Computed values

Compound; Symmetry; Case; Functional; Result
inverse spinel Zn2SnO4; #74; -; the Bethe-Salpeter equation (on r2SCAN's bands); "lowest singlet exciton binding energy from the Bethe–Salpeter equation 0.206 eV; singlet–triplet exchange splitting of the lowest exciton 9.4 meV; energy spacing from the lowest singlet exciton (S_1) to the first nondark one 206 meV"
triclinic HfTi3O8; #2; -; the Bethe-Salpeter equation (on r2SCAN's bands); "lowest singlet exciton binding energy from the Bethe–Salpeter equation 0.506 eV; singlet–triplet exchange splitting of the lowest exciton 50.2 meV; f_osc (first bright exciton, optimal polarization) 2.0 per nm³; total oscillator strength per unit volume of the lowest-energy bright exciton 0.67 per nm³; energy spacing from the lowest singlet exciton (S_1) to the first nondark one 0.000 meV; splitting between the lowest singlet exciton and the first bright exciton 0.000 meV"
orthorhombic Mg2VN3; #36; gap: G0W0; the Bethe-Salpeter equation (on r2SCAN's bands); "lowest singlet exciton binding energy from the Bethe–Salpeter equation 0.663 eV; energy separation from S_1 to the first bright excitonic state 13 meV; energy spacing from the lowest singlet exciton (S_1) to the first nondark one 13 meV; singlet–triplet exchange splitting of the lowest exciton 168.4 meV"
orthorhombic KCuS; #62; -; the Bethe-Salpeter equation (on r2SCAN's bands); "lowest singlet exciton binding energy from the Bethe–Salpeter equation 0.813 eV; total oscillator strength per unit volume of the lowest-energy bright exciton 2.45 per nm³; f_osc (first bright exciton, optimal polarization) 7.4 per nm³; singlet–triplet exchange splitting of the lowest exciton 95.0 meV"